Compound; Space group; Theory; Result
bcc W; -; HSE06 hybrid DFT; "volume of the conventional unit cell 31.59 Å³; number of atoms in the cell 2; volume per atom 15.80 Å³"
monoclinic GaAl₂N₃; Cm; DFT (PBE); "volume of the conventional unit cell 264.1 Å³; number of formula units Z 4"
orthorhombic CaCu₂Sn₂; Cmcm; SevenNet-0 (machine-learned potential); "volume of the conventional unit cell 436.1 Å³; number of formula units Z 4; volume per atom 21.81 Å³"
Mn2Co2GeSi; Pmc21; r2SCAN meta-GGA; "volume of the conventional unit cell 149.9 Å³; number of formula units Z 2"
monoclinic Ba₃Ti₃O₈; C2/m; r2SCAN meta-GGA; "volume of the conventional unit cell 391.2 Å³; number of formula units Z 2; volume per atom 13.97 Å³"
monoclinic NbSnS₄; P2/m; HSE06+D3(BJ); volume of the conventional unit cell (6 atoms) 122.5 Å³
rhombohedral Ca₄V₃O₇; R-3; r2SCAN+U; volume of the conventional unit cell (hexagonal axes, 84 atoms) 1000 Å³
tetragonal SrLa₂S₂F₄; I4/mmm; AM05; "volume of the conventional unit cell 319.2 Å³; number of atoms in the cell 18"
tetragonal Y₂Ni₄AuAs₃; P-4m2; r2SCAN meta-GGA; volume of the conventional unit cell (10 atoms) 161.6 Å³
trigonal VBr₂; P-3m1; rVV10; volume of the conventional unit cell (Z = 1) 77.28 Å³
monoclinic Ba₆Pd₃Au; P2₁/m; r2SCAN meta-GGA; "volume of the conventional unit cell 772.6 Å³; number of atoms in the cell 20"
Cs2SrBr2Cl2; I4/mmm; r2SCAN meta-GGA; "volume of the conventional unit cell 580.7 Å³; number of formula units Z 2; volume per atom 41.48 Å³"